First-principles data

| Crystal | Symmetry | Case | Functional | Remark | Result |
|---|---|---|---|---|---|
| calcium lutetium cobalt phosphide (Ca2LuCo7P3) | I-4m2 | - | PBEsol+DMFT | - | largest long-lived d-shell local moment in the paramagnetic state 0.812 μ_B; max. instantaneous d moment 1.548 μ_B; quasiparticle mass renormalisation 1.875 |
| calcium iron nickel phosphide (Ca2FeNi3P4) | P-4m2 | - | PBEsol+DMFT | not the ground state | largest long-lived d-shell local moment in the paramagnetic state 1.022 μ_B; max. instantaneous d moment 1.966 μ_B; quasiparticle mass renormalisation 1.710 |
| Ti2WSi2 | P4/mbm | - | PBEsol+DMFT | - | largest long-lived d-shell local moment in the paramagnetic state 0.078 μ_B; max. instantaneous d moment 1.609 μ_B; quasiparticle mass renormalisation 1.080 |
| iron cobalt indium nitride (FeCo2InN) | P2/m | Al substituting for Co (Al_{Co}), 1/12 substitution | PBEsol+DMFT | - | largest long-lived d-shell local moment in the paramagnetic state 1.683 μ_B; max. instantaneous d moment 2.249 μ_B |
| V-Mn-Fe compound VMnFe4 | F-43m | - | PBEsol+DMFT | - | largest long-lived d-shell local moment in the paramagnetic state 3.584 μ_B; max. instantaneous d moment 3.743 μ_B |
| ordered V2In0.5Al0.5C | P-6m2 | pressure: 6 GPa | PBEsol+DMFT | - | largest long-lived d-shell local moment in the paramagnetic state 0.171 μ_B; max. instantaneous d moment 1.805 μ_B; quasiparticle mass renormalisation 1.215 |
| Ti3VSi2N2 | P-3m1 | - | PBEsol+DMFT | - | largest long-lived d-shell local moment in the paramagnetic state 0.234 μ_B; max. instantaneous d moment 1.844 μ_B; quasiparticle mass renormalisation 1.206 |
| ruthenium zinc silicide (Ru6ZnSi) | P4/mmm | at the lattice parameters of Fe6ZnSi | PBEsol+DMFT | - | largest long-lived d-shell local moment in the paramagnetic state 0.385 μ_B; max. instantaneous d moment 1.595 μ_B; quasiparticle mass renormalisation 1.343 |